Calculated properties

When a sheet of Pt2S3Se in C2/m (2 layers) is calculated with HSE06+D3, the cleavage energy E_cl is 0.29 J/m^2.

When monoclinic copper aluminum telluride (CuAlTe2) in Pm is calculated with rVV10, the hole effective mass (harmonic mean over directions) is 0.297 m₀, the Hill-averaged shear modulus G_H is 12.51 GPa, the Hill Young's modulus E_H is 32.30 GPa and the ν (Hill average) is 0.291.

We ran r²SCAN on CoGe2 in C2/m and found that its Fermi-level DOS projected onto Co 3d orbitals (per eV per Co atom) is 0.88, its Fermi-level DOS projected onto Ge 4s orbitals (per eV per Ge atom) is 0.052 and its Fermi-level DOS projected onto Ge 4p orbitals (per eV per Ge atom) is 0.23.

When rhombohedral TbNd3K4Se8 in R-3m is calculated with r2SCAN+rVV10 shifted to the HSE06 gap (remark: 4f levels left out), the theoretical optical absorption onset relative to E_g is 0.61 eV, the direct absorption onset at α = 10 μm⁻¹ is 3.36 eV, the linear absorption coefficient (direct transitions, 589 nm) is 0.00 per μm and the ideal solar conversion efficiency of a 0.5 micron thick PV cell without phonon-assisted absorption is 2.5 %.

When rhombohedral Rh2K3O6 in R-3 is calculated with r²SCAN, the net spin moment is 0.27 μB per atom.

When tetragonal ordered In2As0.5P0.5Bi in I-4 (-0.75% biaxial strain parallel to (001)) is calculated with PET-MAD-S 1.6 (machine-learned potential), the wavenumber of the lowest-lying optical phonon at the Brillouin zone centre (negative if imaginary) is 37.49 1/cm.

When monoclinic Ga2BaGe2O8 in P21/c is calculated with r²SCAN, the effective mass of electrons is 0.43 m₀.

When Sc6GeP2Se3 in C2/m is calculated with r²SCAN (remark: metallic, and in good metals electrons carry most of the heat), the bulk modulus divided by modulus of rigidity is 1.47, the longitudinal sound velocity v_L is 6.21 km s⁻¹, the S-wave velocity V_S is 3.71 km s⁻¹, the mean sound velocity v_m is 4.11 km s⁻¹, the Debye temperature is 450 K and the minimum phonon thermal conductivity is 1.0 W/mK.

When Ca3InO in P63/mmc is calculated with r²SCAN, the magnetic moment on the calcium atom is 0.03 μ_B and the magnetic moment on the indium atom is 0.24 μ_B.

We ran HSE on a (10-11)-oriented trigonal WY2Ba3O9 surface in P-3m1 (top layer BaO, then Y, from the bulk band edges) and found that its valence band maximum below the vacuum level is 5.71 eV.

We ran r2SCAN+U on triclinic Cr2MnMgGd4O12 in P-1 and found that its decomposition energy ΔE_d (compound minus competing phases) is 20 meV atom⁻¹.

When triclinic Nb3AgF18 in P-1 (spin-restricted) is calculated with r2SCAN+rVV10, the cell volume per atom is 13.6 Å³/atom.

We ran r2SCAN+rVV10 on rhombohedral IrTlO3 in R-3 and found that its elastic tensor component C15 is 4.1 GPa.

We ran PBEsol+DMFT at 600 K with a fixed double counting, paramagnetic on VPd5Se in P4/mmm (double counting: fixed, bands: pbesol, kelvin: 600) and found that its paramagnetic DMFT band gap is 0.0 eV, its largest long-time local moment (z component, paramagnetic DMFT) is 2.04 μ_B and its maximum root-mean-square z component of the instantaneous local moment in DMFT is 2.56 μ_B.

When chalcopyrite silver thiogallate in I-42d is calculated with derived from AMSET without the carriers' screening of phonons (r2SCAN's bands fitted to HSE06's, with spin-orbit coupling), and from the phonons' Boltzmann equation (r2SCAN+rVV10), the maximum n-type thermoelectric figure of merit at room temperature using the computed κ_L is 0.0903.

We ran r²SCAN on tetragonal CoMn3 in I4/mmm and found that its R(450 nm) is 59 %, its R(550 nm) is 55 %, its R(633 nm) is 52 % and its R(650 nm) is 51 %.